Computed values

At the DFT (PBEsol) level, Hf2Ge [I4/mcm] shows a conventional cell volume (Z = 4) of 224.8 Å³ and a volume per atom of 18.73 Å³.

At the EAM (force field) level, MgZr2Pt9 [P4/mmm] shows a conventional cell volume (12 atoms) of 202.6 Å³.

At the GFN1-xTB (tight binding) level, In2GaAlP4 [R3m] shows a conventional cell volume (hexagonal axes) of 573.2 Å³ and a number of formula units Z of 3.

According to PET-OMat-S (machine-learned potential), rock-salt hafnium monocarbide has a conventional cell volume of 100.2 Å³, a number of formula units Z of 4 and a volume per atom of 12.52 Å³.

According to DFT (PBEsol), TiIrGa5 [P4/mmm] has a conventional cell volume (Z = 1) of 112.0 Å³.

According to SevenNet-0 (machine-learned potential), SrMn2As2 [P-3m1] (remark: not the ground state) has a conventional cell volume (5 atoms) of 104.9 Å³.

At the PET-OMat-S (machine-learned potential) level, Sr2Fe3O3S2 [Pbam] (remark: doubtful: it relaxed to a cell whose proportions differ from the given one's by over 8%) shows a conventional cell volume (20 atoms) of 318.9 Å³.

At the DFT (r2SCAN) level, FeCoAl4O8 [F-43m] (remark: not the ground state) shows a conventional cell volume (Z = 4) of 534.3 Å³ and a volume per atom of 9.541 Å³.

According to DFT-LDA, beta-SnSe [Cmcm] has a conventional cell volume (8 atoms) of 197.5 Å³.

At the vdW-DF level, ScGe2SbSe5 [P3m1] shows a conventional cell volume (9 atoms) of 243.4 Å³.

At the MACE-MPA-0 (machine-learned potential) level, MoMn3Ge4 [R3] shows a conventional cell volume (hexagonal axes, Z = 3) of 340.7 Å³.

At the DFT (r2SCAN) level, Li4CuZnSi2 [P-6m2] shows a conventional cell volume (8 atoms) of 121.4 Å³.

At the DFT (r2SCAN) level, MgGeN2 [R3m] shows a conventional cell volume (hexagonal axes, 12 atoms) of 143.2 Å³.

At the DFT (PBE) level, B2 TaRu [Pm-3m] shows a conventional cell volume of 31.76 Å³ and a number of formula units Z of 1.

At the r2SCANh level, zirconium oxide sulfide [P213] shows a conventional cell volume of 186.5 Å³ and a number of atoms in the cell of 12.

At the AM05 level, rubidium hydride [P63/mmc] shows a conventional cell volume (4 atoms) of 107.8 Å³.

At the HSE12+SOC level, V3Mo2 [I4/mmm] shows a conventional cell volume (Z = 2) of 137.9 Å³ and a volume per atom of 13.79 Å³.

According to DFT (PBE), LaPt2 [Cmmm] has a conventional cell volume of 139.5 Å³, a number of atoms in the cell of 6 and a volume per atom of 23.25 Å³.

At the DFT (r2SCAN) level, RbEr2CuS4 [Cmcm] shows a conventional cell volume (32 atoms) of 730.6 Å³.

According to DFT (PBEsol), VWO4 [Pmc21] has a conventional cell volume of 135.8 Å³ and a number of formula units Z of 2.

At the DFT-LDA level, GeSi9 [I-4m2] shows a conventional cell volume of 403.5 Å³ and a number of formula units Z of 2.

At the vdW-DF level, Cs2LiInCl6 [R-3m] shows a conventional cell volume (hexagonal axes, Z = 6) of 1840 Å³.

According to DFT (PBEsol), InGa3Al2N6 [P3m1] has a conventional cell volume (12 atoms) of 140.6 Å³.

At the SevenNet-l3i5 (machine-learned potential) level, ZnPb3 [P63/mmc] shows a conventional cell volume of 229.7 Å³ and a number of atoms in the cell of 8.